At the SCAN level, AlTa3C2 (P63/mmc, no. 194) (under 8 GPa) shows a density of states within about 0.4 eV of the Fermi energy of 0.159 states/eV per atom.

According to r2SCAN, O_N (next to 3 Nb and 3 Ti) in Nb2Ti2CN3 (C2/m, no. 12) (O doping level: 16.7%) has a density of states within about 0.4 eV of the Fermi energy of 0.346 states/eV per atom.

At the N12 level, Fe4MnW (F-43m, no. 216) shows a density of states within about 0.4 eV of the Fermi energy of 1.282 states/eV per atom, an electron spin polarization in an energy window around EF of -12.65 % and a maximum local spin moment of 2.829 μ_B.

According to r2SCAN+rVV10, P_Te (3-fold site) in Sn2Te3 (R-3m, no. 166) (substitution level 1/21) (remark: doubtful) has a density of states within about 0.4 eV of the Fermi energy of 0.401 states/eV per atom.

At the HSE06 level, Nb2HfN3 (P-6m2, no. 187) shows a density of states within about 0.4 eV of the Fermi energy of 0.217 states/eV per atom.

According to TM, NbBaP2O8 (P-3m1, no. 164) (+1.12% shear, axes [0001] and [1-100]) (remark: doubtful: a missing or small moment may come from starting with too little spin, or none) has a density of states within about 0.4 eV of the Fermi energy of 0.379 states/eV per atom.

At the r2SCAN+SOC level, Ag_Ti in perovskite lanthanum titanium trioxide (Pnma, no. 62) (substitution level 1/8) shows a density of states within about 0.4 eV of the Fermi energy of 0.388 states/eV per atom.

According to MVS, Au substituting for Ag (13-fold site) in BaMg2Ag4Zn (R-3m) (1 in 16) has a density of states within about 0.4 eV of the Fermi energy of 0.429 states/eV per atom.

According to PBEsol, a neutral H interstitial in MgNbPt2 (P4/mmm) (32-atom cell) has a density of states within about 0.4 eV of the Fermi energy of 0.413 states/eV per atom.

At the PBEsol+SOC level, Pt3Ni4Co2 (C2/m, no. 12) shows a density of states within about 0.4 eV of the Fermi energy of 1.265 states/eV per atom, a maximum local spin moment of 1.897 μ_B and a largest magnitude of the atomic orbital moment μL of 0.063 μ_B.

According to LDA, GeSi15 (R3, no. 146) (remark: doubtful) has a density of states within about 0.4 eV of the Fermi energy of 0.170 states/eV per atom.

According to r2SCAN, neutral V_Sn (site 2 of 4) in Sn5Ge7 (P2, no. 3) (cell size N_atoms = 24) has a density of states within about 0.4 eV of the Fermi energy of 0.251 states/eV per atom.